First-principles data

## ZnSiN₂ (P-6m2, no. 187)
PBE+D3(BJ) results
unit cell volume: 46.08 Å³
number of atoms in the cell: 4

## intermetallic Ni₂CoPd (P4/mmm, no. 123)
EAM (force field) results
conventional cell volume (Z = 1): 48.47 Å³

## scandium sulfide (Sc₂S) (R-3m, no. 166)
r2SCAN+rVV10 results
unit-cell volume (hexagonal axes): 183.6 Å³
number of formula units Z: 3

## Na3VTe4 (I-43m)
r2SCAN+D3(BJ)-ATM results
unit cell volume: 480.1 Å³
number of formula units Z: 2
volume per atom: 30.00 Å³

## corundum-type In₂S₃
r2SCAN+rVV10 results
conventional cell volume (hexagonal axes): 661.5 Å³
number of formula units Z: 6

## zirconium molybdenum silicide (Zr₂MoSi₂) (P4/mbm, no. 127)
r2SCAN results
unit cell volume (10 atoms): 171.2 Å³

## La2AsSe (Fmmm)
r2SCAN results
cell volume: 1865 Å³
number of atoms in the cell: 64
volume per atom: 29.14 Å³

## ZrO2 (P42/nmc)
r2SCAN results
cell volume: 67.80 Å³
number of formula units Z: 2

## ZnGeF₆ (P-31c, no. 163)
r2SCAN results
unit cell volume (16 atoms): 183.4 Å³

## indium phosphide (InP) (P4₂/mnm, no. 136)
r2SCAN results
volume of the conventional unit cell (8 atoms): 217.2 Å³

## hexagonal YSi₂
PET-OMat (a learned potential that was trained on PBE), at its own relaxed structure and not DFT's results
volume of the conventional unit cell: 57.42 Å³
number of atoms in the cell: 3

## ZnTlN3O6 (R3)
SevenNet-l3i5 (machine-learned potential) results
unit cell volume (hexagonal axes, 33 atoms): 446.0 Å³

## Cu3Sn (Pm-3m)
PBEsol results
cell volume (Z = 1): 55.47 Å³

## Fe7Ga3 (C2/m)
PET-OMat-S (machine-learned potential) results
unit cell volume (20 atoms): 247.0 Å³

## V₅MoGeSi (Pmm2, no. 25)
r2SCAN results
volume of the unit cell (8 atoms): 106.6 Å³
volume per atom: 13.32 Å³

## NaLi₃CaC₁₈As (P3m1, no. 156)
r2SCAN results
unit cell volume (24 atoms): 253.7 Å³

## Li2HgSc2Te5 (P3m1)
r2SCAN+rVV10 results
cell volume (Z = 1): 274.2 Å³

## KNaMg₂H₂F₄ (Immm, no. 71)
PBE0 results
volume of the conventional unit cell: 485.6 Å³
number of formula units Z: 4

## Cs6CoZnCl10 (I-42m)
PET-OMat-S (machine-learned potential) results
volume of the conventional unit cell: 1318 Å³
number of formula units Z: 2

## Cs2CaZn2Se3S (Cm)
vdW-DF-C09 results
volume of the conventional unit cell: 488.1 Å³
number of atoms in the cell: 18

## lithium calcium phosphide (LiCaP) (P6₃/mmc, no. 194)
r2SCAN results
cell volume: 115.7 Å³
number of atoms in the cell: 6
volume per atom: 19.28 Å³

## PtHf7V8W4O48 (P1)
r2SCAN results
unit cell volume: 1168 Å³
number of formula units Z: 1
volume per atom: 17.17 Å³

## Hg₃Te₂Cl₂ (I2₁3, no. 199)
r2SCAN+rVV10 results
unit-cell volume (Z = 4): 807.5 Å³

## zirconium titanium chromium carbide (ZrTi₂CrC₄) (C2/m, no. 12)
PET-OMat-S (machine-learned potential) results
volume of the conventional unit cell (Z = 2): 168.3 Å³